crystal; space group; functional; result
TiNb7B8S8; P3m1, #156; DFT-r2SCAN; unit cell volume (24 atoms) 337.7 Å³
La3AsPSe; C2/c, #15; DFT-HSE06; "unit cell volume 680.3 Å³; number of formula units Z 4; volume per atom 28.35 Å³"
CdBi2; P-3m1, #164; mBEEF; cell volume V (Z = 1) 92.36 Å³
IrPtAl2; P4/mmm, #123; DFT-r2SCAN; "unit cell volume 55.62 Å³; number of formula units Z 1"
Zr2Nb2Cu; I4/mmm; SCAN; unit cell volume (Z = 2) 185.1 Å³
AlAu3; Pm-3m, #221; EAM (force field); conventional cell volume (4 atoms) 67.86 Å³
NaAgMoO4; Cmcm, #63; DFT-r2SCAN; unit cell volume (Z = 4) 415.5 Å³
RbKAu2; Fm-3m, #225; MACE-MPA-0 (machine-learned potential); "unit-cell volume 553.0 Å³; number of formula units Z 4; volume per atom 34.56 Å³"
Ba2AuP; R3m, #160; DFT-PBEsol; unit cell volume (hexagonal axes, Z = 3) 419.3 Å³
LiLuTe2; P-3m1, #164; DFT-r2SCAN; "cell volume V 110.9 Å³; number of atoms in the cell 4; volume per atom 27.71 Å³"
CsPb3Bi; I4mm; r²SCAN+rVV10; "volume of the conventional unit cell 389.4 Å³; number of formula units Z 2; volume per atom 38.94 Å³"
MgCd2ZnO4; Imma, #74; MACE-MPA-0 (machine-learned potential); "cell volume 375.0 Å³; number of atoms in the cell 32"